First-principles data

[Hartree-Fock] KTe in P63/mmc: cell volume (8 atoms) = 393.0 Å³, volume per atom = 49.12 Å³
[PBEsol] ordered Cd0.25Zn0.75S0.625Te0.375 in P3m1: cell volume = 379.6 Å³, number of atoms in the cell = 16
[LDA] ordered Mg0.5Hg0.5Se in P-4m2: cell volume (4 atoms) = 106.9 Å³, volume per atom = 26.72 Å³
[r²SCAN+rVV10] MgIn2Sb2Te in Cmc21: cell volume = 827.5 Å³, number of atoms in the cell = 24
[r2SCAN] NiSb2 in Pnnm: cell volume = 126.8 Å³, number of formula units Z = 2
[r2SCAN] Sr2SeF2 in I4/mmm: cell volume (10 atoms) = 206.1 Å³
[r2SCAN] V5Ni4P4 in I4/m: cell volume = 302.4 Å³, number of atoms in the cell = 26
[SevenNet-l3i5 (machine-learned potential)] In5AlP4Bi2 in P3m1: cell volume = 352.8 Å³, number of formula units Z = 1
[r2SCAN] LiScCr2Si2 in P4mm: cell volume = 99.30 Å³, number of formula units Z = 1, volume per atom = 16.55 Å³
[r²SCAN+U] MgFe(SeO4)2 in I-4m2: cell volume (24 atoms) = 280.1 Å³, volume per atom = 11.67 Å³
[PET-OMat-S (machine-learned potential)] CoCu2 in P-62m: cell volume = 104.7 Å³, number of formula units Z = 3
[PET-OMAD-S (machine-learned potential)] BaAu2 in P6/mmm: cell volume (Z = 1) = 81.69 Å³
[PBEsol] CsCdAs in P4/nmm: cell volume = 183.6 Å³, number of atoms in the cell = 6, volume per atom = 30.59 Å³
[PET-OMat-S (machine-learned potential)] WPd2NiGe2 in P-4m2: cell volume (Z = 1) = 91.19 Å³, volume per atom = 15.20 Å³
[PBEsol] ordered Mg0.25Cd0.25Zn0.5O in I-42m: cell volume (16 atoms) = 204.3 Å³
[r2SCAN] TiNb2C2 in C2/c: cell volume (20 atoms) = 257.6 Å³
[PBE] GdAgTl in P63/mmc: cell volume (6 atoms) = 148.6 Å³
[PBEsol] HfTiMoCu in Imm2: cell volume (Z = 2) = 126.5 Å³
[r²SCAN+rVV10] Ag2CdSiO4 in Pna21: cell volume (Z = 4) = 438.7 Å³, volume per atom = 13.71 Å³
[PBE] wurtzite InP: cell volume (Z = 2) = 105.8 Å³, volume per atom = 26.44 Å³
[PBEsol] BaMgO2 in Cmcm: cell volume = 247.2 Å³, number of atoms in the cell = 16, volume per atom = 15.45 Å³
[r2SCAN] BaPdGe in P213: cell volume = 315.4 Å³, number of formula units Z = 4
[PBE] antifluorite Na2Se: cell volume (12 atoms) = 321.1 Å³
[r²SCAN+rVV10] ordered CaSe0.5S0.5 in R-3m: cell volume (hexagonal axes, 24 atoms) = 586.1 Å³, volume per atom = 24.42 Å³
[PET-OMAD-S (machine-learned potential)] ordered Co2Hf0.5Zr0.5Si2 in Cmmm: cell volume = 261.2 Å³, number of atoms in the cell = 20
[SOGGA] Ti3As in Pm-3n: cell volume (8 atoms) = 121.0 Å³
[r2SCAN] YIr3B in Pc: cell volume (60 atoms) = 904.2 Å³
[r2SCAN] HfTaMoFe6 in I41md: cell volume = 491.8 Å³, number of atoms in the cell = 36
[r2SCAN] PdSn4 in Ccce: cell volume (Z = 4) = 481.1 Å³
[r2SCAN] V3Nb2Al in P4/mmm: cell volume = 91.60 Å³, number of atoms in the cell = 6
[PBEsol] CuAgTa2O6 in R32: cell volume (hexagonal axes, 30 atoms) = 342.9 Å³, volume per atom = 11.43 Å³
[r²SCAN+rVV10] Cs2NaCrBr6 in P-3m1: cell volume (10 atoms) = 323.9 Å³, volume per atom = 32.39 Å³